r2SCAN+rVV10 predicts that InAsSe3 in Pnma has a volume of 26.1 Å³ per atom.

r2SCAN+U predicts that NiKAsO4 in R-3 (T = 600 K) has a median phonon MFP for thermal transport of 26 nm, a median group speed of heat-conducting phonon modes of 2.9 km s⁻¹ and a median heat-carrier lifetime of 7.9 ps.

r2SCAN+rVV10 predicts that C6H9N5O4 in P-1 has a C45 of 1.4 GPa, a C46 of -1.3 GPa and a C56 of -5.3 GPa.

r2SCAN+U gives TiLiCs2F6 in C2/m an E_form of -3.36 eV atom⁻¹.

r2SCAN predicts that Ti2Co4Al3 in P-3m1 has a bulk modulus B of 148 GPa.

r2SCAN gives Ag2AuSe2 in C2/m a volume of 23.9 Å³ per atom.

r2SCAN+D3(BJ) predicts that a Te dopant on a Se site in Bi2Ag2O2SSe in P4mm (substitution level 1/4) has a length of lattice vector a of 3.961 angstrom, a lattice constant c of 9.373 angstrom, a mean distance between the dopant and its 4 nearest neighbours of 2.844 angstrom and a lattice volume change on a per-atom basis of 1.525 %.

r2SCAN + SOC predicts that HgCu2I3Cl in Cm has a r2SCAN gap with SOC of 0.52 eV.

r2SCAN+rVV10 predicts that UMnLiSe4 in Imma has a resistivity–mean free path product along the worst axis of 136 ×10⁻¹⁶ Ω m² and a spin polarization P of the electric current of 100 %.

HSE06 predicts that K2NaAg3C6N6 in P-31m has a theoretical band-gap energy of 3.67 eV.

r2SCAN gives Ba3Dy2O5Cl2 in I4/mmm (remark: has imaginary modes; without LO-TO splitting) a top zone-centre optical mode of 691 1/cm.

HSE06 gives LiCoP2O7 in P1 a theoretical band-gap energy of 2.99 eV.

r2SCAN predicts that AuPd12B4 in Im-3 has an avg. Bader charge (Pd) of -0.08 e, an avg. Bader charge (Au) of -0.13 e and an avg. Bader charge (B) of 0.28 e.

r2SCAN+rVV10 shifted to the HSE06 gap gives C12H18N2O4 in P21 a direct absorption edge (α = 1 μm⁻¹) of 5.52 eV, a theoretical onset energy in excess of the band gap Eg of 0.05 eV, a direct absorption edge (α = 10 μm⁻¹) of 5.52 eV, a coefficient of direct absorption for 589 nm light of 0.00 per μm and a photovoltaic efficiency limit of a 0.5 μm film from direct optical transitions of 0.0 %.

r2SCAN gives CuLi2SbS4 in I-42m an effective mass of electrons of 0.51 m₀.

r2SCAN+D3(BJ) predicts that ZrSe2Cl2 in P-1 has a volume of 25.5 Å³ per atom.